According to DFT-r2SCAN, the (101) surface of Nb5Si3 in I4/mcm has an E_surf of 2.7 J m⁻².
According to DFT-r2SCAN, the (111) surface plane of intermetallic TaNbCu2Al2 in Amm2 has an E_surf of 2.5 J m⁻².
At the DFT-r2SCAN level, the (041) surface plane of V3C (vanadium carbide) in Cmcm shows an E_surf of 2.9 J m⁻².
At the DFT-r2SCAN level, the (120) surface of AgMg2InS4 in Pmn21 shows an E_surf of 0.5 J m⁻².
According to r²SCAN+rVV10, the (10-13) surface plane of wurtzite indium(III) antimonide in P6_3mc has an E_surf of 0.6 J m⁻².
At the r²SCAN+rVV10 level, the (110) surface plane of L12 Ni3Ge shows an E_surf of 2.5 J m⁻².
At the DFT-r2SCAN level, the (001) surface plane of intermetallic HfAu4In in C2/m (outermost layer a half layer of In, subsurface Au) shows an E_surf of 0.9 J m⁻².
According to DFT-r2SCAN, the (0001) surface plane of LiMgSc5V2N8 in P3m1 has an E_surf of 0.5 J m⁻².
According to DFT-r2SCAN, the (001) surface plane of AgCu2MnSe4 (silver copper manganese selenide) in I-42m (outermost layer a half layer of Cu, subsurface 2 Se) has an E_surf of 0.3 J m⁻².
At the DFT-r2SCAN level, the (111) surface plane of intermetallic TiCo5 in P4/mmm shows an E_surf of 2.7 J m⁻².
At the r²SCAN+rVV10 level, the (0001) surface plane of RbHfReN4 (rubidium hafnium rhenium nitride) in R-3m shows an E_surf of 0.2 J m⁻².
At the r²SCAN+rVV10 level, the (011) surface of realgar (As4S4) in P21/c shows an E_surf of 0.2 J m⁻².
At the DFT-r2SCAN level, the (010) surface plane of LiTiSiO4 in Pnma (remark: may be polar) shows an E_surf of 1.2 J m⁻².
At the DFT (LDA) level, the (11-20) surface plane of intermetallic SrAl2 in P6/mmm (d_slab = 6.9 Å) (remark: doubtful: it includes the strain energy of another functional's geometry) shows an E_surf of 1.1 J m⁻².
At the HISS level, the (101) surface plane of intermetallic Ag2Cu in P4/nmm (d_slab = 8.2 Å) (remark: doubtful: it includes the strain energy of another functional's geometry) shows an E_surf of 1.0 J m⁻².
At the DFT-r2SCAN level, the (21-30) surface plane of intermetallic GdMgPt in P-62m shows an E_surf of 1.1 J m⁻².